monoclinic C<sub>6</sub>H<sub>4</sub>BClF<sub>3</sub>PO<sub>2</sub> (space group C2/c, No. 15)
functional: r2SCAN+D3(BJ)
unit-cell volume (Z = 8): 1910 Å³

trigonal NbHfZrN<sub>3</sub> (space group P3m1, No. 156)
functional: PBEsol
volume of the conventional unit cell: 67.33 Å³
number of formula units Z: 1

trigonal Ag<sub>2</sub>IrY<sub>3</sub> (space group P-3m1, No. 164)
functional: BEEF-vdW
conventional cell volume (Z = 1): 136.8 Å³

orthorhombic GeSbSe (space group Pnna, No. 52)
functional: HSE06+D3
unit cell volume (Z = 8): 664.6 Å³

Zn5HgS6 (space group P3m1)
functional: r2SCAN
cell volume V (12 atoms): 246.5 Å³

tetragonal RhLi<sub>4</sub> (space group I4/mmm, No. 139)
functional: r2SCAN
unit-cell volume (10 atoms): 142.7 Å³
volume per atom: 14.27 Å³

LaGeP2 (space group P1)
functional: r2SCAN+rVV10
unit cell volume: 357.4 Å³
number of formula units Z: 4
volume per atom: 22.34 Å³

w-boron nitride
functional: r2SCAN
unit-cell volume: 23.65 Å³
number of atoms in the cell: 4

tetragonal Al<sub>2</sub>GaZr (space group I4/mmm, No. 139)
functional: r2SCAN
conventional cell volume: 139.6 Å³
number of formula units Z: 2

monoclinic Al<sub>2</sub>Ti<sub>12</sub>Cs<sub>3</sub>Sb<sub>6</sub> (space group C2/m, No. 12)
functional: r2SCAN+rVV10
cell volume (46 atoms): 1121 Å³
volume per atom: 24.36 Å³

Zn2SnGeN4 (space group I-42m)
functional: r2SCAN
conventional cell volume (16 atoms): 197.0 Å³
volume per atom: 12.31 Å³

monoclinic GaCoLa (space group P2<sub>1</sub>/c, No. 14)
functional: r2SCAN
unit-cell volume (12 atoms): 248.2 Å³

cubic tin disulfide (space group Fd-3m, No. 227)
functional: PBEsol
cell volume V: 1106 Å³
number of formula units Z: 16

K2PaSb2Se6 (space group C2/m)
functional: r2SCAN+rVV10
volume of the unit cell (Z = 2): 694.3 Å³

cubic GaOs<sub>2</sub>Sc (space group Fm-3m, No. 225)
functional: r2SCAN
unit cell volume (16 atoms): 241.0 Å³

CsAlO2 (space group Fd-3m)
functional: r2SCANh
unit-cell volume: 532.8 Å³
number of atoms in the cell: 32

Al4AsP3 (space group Pm-3m)
functional: GFN1-xTB (tight binding)
unit cell volume (8 atoms): 135.6 Å³

CsCl-type ZrCu
functional: PBEsol
unit cell volume (Z = 1): 33.59 Å³
volume per atom: 16.79 Å³

Cs2NaAcCl6 (space group Fm-3m)
functional: r2SCAN0
unit cell volume: 1390 Å³
number of atoms in the cell: 40

tetragonal SnPbSc<sub>2</sub>O<sub>6</sub> (space group P4/mmm, No. 123)
functional: PBEsol
unit cell volume: 140.3 Å³
number of atoms in the cell: 10
volume per atom: 14.03 Å³

C15 CaAl2 (space group Fd-3m)
functional: PBEsol
cell volume V: 502.3 Å³
number of atoms in the cell: 24

trigonal CrAg<sub>2</sub>O<sub>2</sub> (space group P-3m1, No. 164)
functional: r2SCAN+U
cell volume V: 65.40 Å³
number of formula units Z: 1

orthorhombic Cu<sub>3</sub>YS<sub>3</sub> (space group Pnma, No. 62)
functional: r2SCAN
volume of the conventional unit cell: 481.3 Å³
number of formula units Z: 4

tetragonal ordered Hf<sub>0.5</sub>Zr<sub>0.5</sub>Se<sub>2</sub> (space group P-4m2, No. 115)
functional: PBEsol
unit-cell volume: 138.5 Å³
number of atoms in the cell: 6